First-principles data

GFN1-xTB (tight binding) run on 3R-niobium disulfide (remark: doubtful: it relaxed to a cell whose proportions differ from the given one's by over 8%) finished: volume of the conventional unit cell (hexagonal axes) = 143.4 Å³, number of formula units Z = 3, volume per atom = 15.93 Å³
r2SCAN+rVV10 run on ordered W0.75Mo0.25Se2 [P-6m2, hexagonal] finished: volume of the conventional unit cell = 247.9 Å³, number of atoms in the cell = 12
r2SCAN run on chalcopyrite cadmium silicon arsenide finished: volume of the conventional unit cell = 383.4 Å³, number of atoms in the cell = 16
rVV10 run on AsOF [Pna21, orthorhombic] (remark: doubtful: it relaxed to a cell whose proportions differ from the given one's by over 8%) finished: volume of the conventional unit cell (12 atoms) = 198.6 Å³
r2SCAN run on La3Rh2O7 (lanthanum rhodium oxide) [Cmc21, orthorhombic] finished: volume of the conventional unit cell (Z = 4) = 664.8 Å³
r2SCAN+D3(BJ) run on Ga4TeSeS2 [Cm] finished: volume of the conventional unit cell (16 atoms) = 399.0 Å³
PBE run on InGaSb2 [Cm] finished: volume of the conventional unit cell = 806.4 Å³, number of atoms in the cell = 24
EAM (force field) run on CoAgCu3 [Imm2] (remark: doubtful: it relaxed to a cell whose proportions differ from the given one's by over 8%) finished: volume of the conventional unit cell (10 atoms) = 131.0 Å³
LDA run on Ge2Si2C [R3m, rhombohedral] finished: volume of the conventional unit cell (hexagonal axes) = 485.8 Å³, number of atoms in the cell = 30
r2SCAN run on Ba3In4Al2 [C2/m] finished: volume of the conventional unit cell = 622.8 Å³, number of formula units Z = 2
r2SCAN+rVV10 run on Ru2Si2O9 [P1, triclinic] finished: volume of the conventional unit cell (13 atoms) = 156.1 Å³, volume per atom = 12.01 Å³
optPBE-vdW run on BaSi2 [P6/mmm] finished: volume of the conventional unit cell (Z = 1) = 77.41 Å³